{"compound": "ZrPtNi₄", "space_group": "No. 216", "system": "at 2.5 GPa", "method": "HSE12s", "V/N [Å^3/atom]": 12.4}